DFT results

Ga2V4O9 (C2/c) by r²SCAN+U → phonon free energy at 50 K 71 meV/atom, phonon free energy at 100 K 70 meV/atom, phonon free energy at 200 K 64 meV/atom, phonon free energy at 298 K 51 meV/atom, phonon free energy at 600 K -24 meV/atom, phonon free energy at 1000 K -179 meV/atom
Sr3YSe4 (Cmmm) by r²SCAN+rVV10 → volume-specific absorption cross-section σ_abs/V of a small sphere in H₂O (400–700 nm) 2.1 μm²/μm³, volume-specific absorption cross-section σ_abs/V of a small sphere in H₂O (700–1350 nm) 23 μm²/μm³
BiIn15 (P-6m2) by r2SCAN → In 5s PDOS at EF (states/eV/In atom) 0.13, In 5p PDOS at EF (states/eV/In atom) 0.33, Bi 6s PDOS at EF (states/eV/Bi atom) 0.038, Bi 6p PDOS at EF (states/eV/Bi atom) 0.56
CoPd3Cu2 (P4/mmm), (100) surface, ending in half a plane of CoCu2 over 3 Pd by r2SCAN → electron work function 4.56 eV
NaCdP (Pnma) by r²SCAN shifted to the HSE06 gap → refractive index n along [100] at λ = 589 nm 3.33, refractive index at 589 nm for light polarized along b 3.44, refractive index nc at 589 nm 4.02
SrCu4Zn9 (I4/mcm) by r2SCAN → N(EF) 0.41 per eV per atom
CdCu2GeTe3S (Cm) by r²SCAN+rVV10 → 46 component of the elastic stiffness tensor in Voigt notation -0.7 GPa
AlWO4 (C2/m), (010) plane strained biaxially by -0.5% by PBEsol → strain-induced change in total energy 0.771 meV/atom, mean in-plane stress σ∥ (positive = tensile) -2.506 GPa
NH4TcO4 (I41/a) by r²SCAN+rVV10 → electron eff. mass (ab plane) 2.4 m₀, effective mass of electrons along the crystallographic c axis 11 m₀
Cr2Mg2O7 (P-1) by r²SCAN+U → G-modulus 50.2 GPa, modulus of elasticity 127 GPa, Poisson ratio 0.27, ρ 3.36 g/cm³, modulus of hydrostatic compression 90.2 GPa, elastic anisotropy index Aᵁ 0.24
SnGaSr2Se5 (Cmc2_1) by r²SCAN+rVV10 → gallium electric field gradient (Vzz) -3.63 ×10²¹ V/m², EFG asymmetry parameter η at the Ga site 0.55, size of the Ga NMR quadrupolar coupling CQ 15.0 MHz, highest Ga NQR frequency 7.89 MHz, tin electric field gradient (Vzz) -3.96 ×10²¹ V/m², EFG asymmetry parameter η at the Sn site 0.40
CuGeO3 (Pnma) by r²SCANh → maximum local moment m_max 0.72 μ_B, magnetization 0.00 T, lowest energy among non-FM spin configurations, referenced to FM -27 meV per magnetic atom
K4CaU3O12 (Im-3m), holes by r²SCAN + SOC → peak relaxation-time-normalized power factor at room temperature 11 ×10¹⁰ W/(m K² s), peak relaxation-time-normalized power factor at 600 K 24 ×10¹⁰ W/(m K² s), peak relaxation-time-normalized power factor at 900 K 28 ×10¹⁰ W/(m K² s)
AuCs3O (P6_3/mmc) by r²SCAN+rVV10 → average QTAIM charge of Cs 0.74 e, average QTAIM charge of Au -0.81 e, average QTAIM charge of O -1.40 e
Al7Co2Mn2 (C2/m) by r2SCAN → bulk resistivity times mean free path along the axis where the product is largest 58.2 ×10⁻¹⁶ Ω m²
Cu4SrAs2 (R-3m) by r²SCAN + SOC (remark: The undoped crystal's own electrons and holes change the coefficient by 10 μV/K or more up to 10²¹ per cm³ at 300 K, up to 10²¹ at 600 K and up to 10²¹ at 900 K, and the second set's often at heavier doping and lower temperature too. Those values, of which some even have their sign reversed, hang on the overlap, and on giving electrons and holes the same relaxation time. r2SCAN can close a real gap. HSE06 gives these bands no gap) → ratio of a-axis electrical conductivity to relaxation time at room temperature without doping 180 ×10¹⁸ per Ω m s, ratio of a-axis electrical conductivity to relaxation time at 600 K without doping 180 ×10¹⁸ per Ω m s, ratio of a-axis electrical conductivity to relaxation time at 900 K without doping 190 ×10¹⁸ per Ω m s, intrinsic σ/τ along c at room temperature 140 ×10¹⁸ per Ω m s, intrinsic σ/τ along c at 600 K 140 ×10¹⁸ per Ω m s, intrinsic σ/τ along c at 900 K 150 ×10¹⁸ per Ω m s
AmNaRb2F6 (I4/m) by r2SCAN → average volume per atom 18.1 Å³/atom
Au2Gd5Sb (I4/mcm), (110) slab, top layer 2 Gd, then Au by r2SCAN → electron work function 3.07 eV
In3AgP2Te2 (P-4m2), antisite phosphorus on the tellurium sublattice by r²SCAN+rVV10 with HSE06 band edges → number of singly occupied orbitals in the 0 charge state 1, number of singly occupied orbitals in the -1 charge state 0.00
In2Pd8Mg (C2/m) by r2SCAN → magnesium electric field gradient (Vzz) -0.33 ×10²¹ V/m², EFG asymmetry parameter η at the Mg site 0.56, size of the Mg NMR quadrupolar coupling CQ 1.61 MHz, highest Mg NQR frequency 0.457 MHz, indium electric field gradient (Vzz) -4.70 ×10²¹ V/m², EFG asymmetry parameter η at the In site 0.41
SnCoY3 (P2_1/m), 119Sn Mössbauer parameters by r2SCAN → isomer shift (IS) at the Sn site relative to CaSnO3 or SnO2 1.74 mm/s, quadrupole splitting (QS) at the Sn site 0.25 mm/s, tin electric field gradient (Vzz) -2.64 ×10²¹ V/m², EFG asymmetry parameter η at the Sn site 0.89
PbLi8O6 (R-3), aluminum-for-lead substitution by r²SCAN with HSE06 band edges (remark: further charges may be stable) → PL FWHM (300 K, electron capture, initial charge 0) 0.78 eV
amorphous Hf85Si15 oxynitride with 42% N by r²SCAN+rVV10 (remark: a learned potential made the glass) → Cahill-Pohl lower limit to the thermal conductivity at room temperature 0.92 W/mK, Cahill minimum lattice thermal conductivity κ_min at high temperature 1.0 W/mK, vL 4.87 km s⁻¹, transverse sound velocity 2.55 km s⁻¹
BiAu8Ag2 (C2/m) by r2SCAN → Ag 4d PDOS at EF (states/eV/Ag atom) 0.044, Au 5d PDOS at EF (states/eV/Au atom) 0.077, Bi 6s PDOS at EF (states/eV/Bi atom) 0.023, Bi 6p PDOS at EF (states/eV/Bi atom) 0.61
MnOF (Imma) by r²SCAN+U → E_above_hull 36 meV/atom, ρ 3.99 g/cm³
HfBa2Te2S2 (I4/mmm), (100) slab, top layer HfBa2Te2S2, then HfBa2Te2S2 by r²SCAN+rVV10 → energy of occupied surface states above the valence band maximum 0.22 eV, tensile surface stress τ averaged over in-plane directions 0.9 N/m
Pb3Li8 (R-3m) by PBEsol + SOC → Drude plasma frequency 3.8 eV, vF,rms 0.69 ×10⁶ m/s, logarithmic average phonon frequency ω_log 12 meV, α²F(ω)/ω-weighted RMS phonon energy 22 meV, electron-phonon coupling constant λ times mean square phonon energy 170 meV², median phonon energy weighted by α²F(ω)/ω 7.6 meV
C12H10CuIN4 (P-1) by r²SCAN+rVV10 → H 1s orbital occupancy per atom 0.7, occupied H 1s band center relative to the valence band maximum -7.69 eV, I 5p orbital occupancy per atom 5.7, occupied I 5p band center relative to the valence band maximum -1.76 eV
MgCu2O4 (I4_1/a) by r2SCAN → electronic dielectric constant 9.08, vibrational part of the static dielectric constant 6.45, refr. index 3.01, birefringence magnitude 0.705, R (below Eg) 0.252, clamped-ion polarisability 11.7 Å³ per formula unit
defect antifluorite FeLi5O4 by r²SCAN+U → net spin moment 0.00 μB/atom
CaLaCu2O5 (P4/mmm) by r2SCAN → size of the La NMR quadrupolar coupling CQ 7.54 MHz, highest La NQR frequency 1.62 MHz, copper electric field gradient (Vzz) -1.54 ×10²¹ V/m², EFG asymmetry parameter η at the Cu site 0.00, size of the Cu NMR quadrupolar coupling CQ 8.18 MHz, highest Cu NQR frequency 4.09 MHz
BaZnBO3F (P-6), potassium-for-barium substitution by r²SCAN with HSE06 band edges (remark: further charges may be stable) → zero-phonon line for electron capture in charge state 0 4.28 eV, Franck–Condon relaxation energy on electron trapping by the 0 charge state 1.14 eV, mean phonon energy Eph for capture of an electron by the 0 charge state 75 meV, Huang–Rhys factor S (lower bound, electron capture, q = 0) 15.1, classical ΔEb for nonradiative electron capture at charge 0 2.16 eV, peak emission energy Eem for electron capture at charge 0 (if radiative) 3.14 eV